Simulation summary

- Fddd TiGe2(010) on R-3m Ba3As2O8(0001): r²SCAN+rVV10 with HSE06 band edges (remark: this method failed a lab check: a barrier's change between two metals on one substrate) n-SBH 4.15 eV, p-SBH 2.12 eV
- CuAu (101) on top of MgO (001) (rock salt type): r²SCAN+rVV10 with HSE06 band edges n-SBH 4.21 eV
- Zr$_{3}$Si$_{2}$ on top of Si (001), with segregated Er: r²SCAN with HSE06 band edges (remark: this method failed its lab check; 4f levels left out) n-SBH 0.10 eV, p-SBH 1.02 eV
- Fm-3m ZrN(100) on Pca21 HfO2(100): r²SCAN+rVV10 with HSE06 band edges (remark: this method failed a lab check: a barrier's change between two metals on one substrate) n-SBH 1.19 eV, p-SBH 4.86 eV
- ScCu$_{2}$Ga on top of AlGaAs$_{2}$ (110): r²SCAN with HSE06 band edges (remark: this method failed its lab check) n-SBH 0.69 eV, p-SBH 1.05 eV
- Na on top of GaSb (110): r²SCAN with HSE06 band edges (remark: this method failed a lab check: a barrier's change between two contacts on one III–V crystal; this method failed a lab check: a barrier's change between two nitrides or other such compounds on Si or Ge) n-SBH 0.17 eV, p-SBH 0.37 eV
- tetragonal Ta$_{2}$Se (001) on top of NaCl-type HoN (100): r²SCAN+rVV10 with HSE06 band edges (remark: this method failed a lab check: a barrier's change between two metals on one substrate; 4f levels left out) n-SBH 0.43 eV, p-SBH 0.40 eV
- monolayer MoTe2 on Co(10-10): r²SCAN+rVV10 with HSE06 band edges (remark: this method failed a lab check: a barrier's change between two contacts, against spectra) n-SBH 0.587 eV, p-SBH 0.789 eV
- cubic RuAl (100) on top of orthorhombic OsP$_{2}$ (010), fit 3: r²SCAN+rVV10 with HSE06 band edges (remark: this method failed a lab check: a barrier's change between two metals on one substrate) n-SBH 0.391 eV, p-SBH 0.986 eV
- monolayer PdS2 on Pt(110): r²SCAN+rVV10 with HSE06 band edges (remark: the sheet didn't stay whole; this method failed a lab check: a barrier's change between two contacts, against spectra) n-SBH 0.858 eV, p-SBH 1.379 eV
- monolayer PdS2 on NbN(100): r²SCAN+rVV10 with HSE06 band edges (remark: the sheet didn't stay whole; this method failed a lab check: a barrier's change between two contacts, against spectra) n-SBH 0.871 eV, p-SBH 1.366 eV
- Sn on top of BP (110): r²SCAN with HSE06 band edges (remark: this method failed a lab check: a barrier's change between two contacts on one III–V crystal; this method failed a lab check: a barrier's change between two nitrides or other such compounds on Si or Ge) n-SBH 1.50 eV, p-SBH 0.44 eV